Computed values

MgPdTe (F-43m); r²SCAN; theoretical density 6.67 g/cc; energy relative to the most stable decomposition products 38 meV/atom; E_coh 3.44 eV atom⁻¹; N(E_F) 0.03 per eV per atom
FeIr (Pm3̄m, no. 221); PBE; theoretical density 15.28 g/cc; energy relative to the most stable decomposition products 62 meV/atom; E_coh 6.16 eV atom⁻¹; N(E_F) 0.32 per eV per atom
K₂O₂ (Cmce, no. 64); r²SCAN; theoretical density 2.44 g/cc; energy relative to the most stable decomposition products -91 meV/atom; E_coh 3.03 eV atom⁻¹ [experimental value: density = 2.4 g/cm³]
Ce3Ni2B2N3 (I4/mmm); r2SCAN+rVV10; theoretical density 7.79 g/cc; energy relative to the most stable decomposition products -6 meV/atom; E_coh 6.25 eV atom⁻¹; N(E_F) 0.60 per eV per atom
K2ZrTe3 (Cmc21); r2SCAN+rVV10; theoretical density 3.90 g/cc; E_coh 3.73 eV atom⁻¹
Fr₂CeI₄Br₂ (Imm2, no. 44); r2SCAN+rVV10; theoretical density 5.27 g/cc; energy relative to the most stable decomposition products 6 meV/atom
La2Ni7 (R-3m); r²SCAN; theoretical density 8.66 g/cc; energy relative to the most stable decomposition products -5 meV/atom; E_coh 4.75 eV atom⁻¹; N(E_F) 0.66 per eV per atom [experimental value: La2Ni7 (Ce2Ni7 type, P63/mmc): density = 8.345 g/cm³ (single crystal, 293 K, X-ray density, single-crystal X-ray diffraction)]
Li₃Ir (Fm3̄m, no. 225); r²SCAN; theoretical density 6.80 g/cc; E_coh 2.89 eV atom⁻¹; N(E_F) 0.162 per eV per atom
ScMn₄Al₈ (I4/mmm, no. 139); r²SCAN; theoretical density 4.10 g/cc; energy relative to the most stable decomposition products 17 meV/atom; E_coh 3.86 eV atom⁻¹; N(E_F) 0.28 per eV per atom
full-Heusler Ru₂TiSn; r2SCAN+rVV10; theoretical density 10.11 g/cc; E_coh 6.11 eV atom⁻¹
CsCu₅S₃ (Pmma, no. 51); r²SCAN; theoretical density 5.39 g/cc; energy relative to the most stable decomposition products 11 meV/atom; E_coh 3.70 eV atom⁻¹
MnBr3 (P-1); r2SCAN+rVV10; theoretical density 4.48 g/cc; energy relative to the most stable decomposition products -29 meV/atom; E_coh 2.92 eV atom⁻¹
Er₂TiRe₂Si₃ (Cmcm, no. 63); r²SCAN; theoretical density 10.45 g/cc; energy relative to the most stable decomposition products 224 meV/atom; N(E_F) 0.41 per eV per atom
CsPt2Zn (Cmmm); PBE; theoretical density 8.36 g/cc; energy relative to the most stable decomposition products 16 meV/atom; E_coh 3.51 eV atom⁻¹; N(E_F) 0.71 per eV per atom
LaEuON (P4/mmm, no. 123); r²SCAN; theoretical density 7.68 g/cc; E_coh 5.72 eV atom⁻¹; N(E_F) 0.54 per eV per atom
Ti₂Ta₃C₃Br (P3̄m1, no. 164); r²SCAN; theoretical density 9.97 g/cc; energy relative to the most stable decomposition products 33 meV/atom; E_coh 7.29 eV atom⁻¹; N(E_F) 0.38 per eV per atom
CaMg2SbAs (P-3m1), 2 + 2 superlattice; PBEsol; theoretical density 3.735 g/cc; average nearest-neighbor distance 2.813 Å; a-axis lattice constant 4.492 Å; cell length c 14.52 Å; mean separation ⟨d⟩ between antimony and its 7 closest neighbors 2.976 Å; mean separation ⟨d⟩ between arsenic and its 7 closest neighbors 2.876 Å
ZrBr (R3̄m, no. 166); r2SCAN+rVV10; theoretical density 5.66 g/cc; energy relative to the most stable decomposition products -55 meV/atom; E_coh 4.91 eV atom⁻¹; N(E_F) 0.16 per eV per atom
CsSbF₆ (R3̄, no. 148); r2SCAN+rVV10; theoretical density 4.47 g/cc; energy relative to the most stable decomposition products -98 meV/atom; E_coh 3.95 eV atom⁻¹
Ga₂AlP₃ (Cmc2₁, no. 36); r²SCAN; theoretical density 3.52 g/cc; energy relative to the most stable decomposition products 11 meV/atom; E_coh 3.83 eV atom⁻¹
CaAuH (P4/nmm, no. 129); r²SCAN; theoretical density 7.62 g/cc; energy relative to the most stable decomposition products 44 meV/atom; E_coh 3.29 eV atom⁻¹
BaS (P6₃/mmc, no. 194); r²SCAN; theoretical density 4.26 g/cc; energy relative to the most stable decomposition products 24 meV/atom; E_coh 4.90 eV atom⁻¹ [experimental value: BaS (Fm-3m): cohesive energy = 918 kJ/mol, or 4.76 eV per atom (heats of formation); BaS (cubic, Fm-3m): density = 4.3 g/cm³ (293 K)]
Cs₂FeCl₅ (P4/mmm, no. 123); r2SCAN+rVV10; theoretical density 3.21 g/cc; energy relative to the most stable decomposition products 30 meV/atom; E_coh 3.45 eV atom⁻¹
Cu₅O₈ (I4̄m2, no. 119); r²SCAN; theoretical density 5.45 g/cc; E_coh 3.67 eV atom⁻¹; N(E_F) 0.327 per eV per atom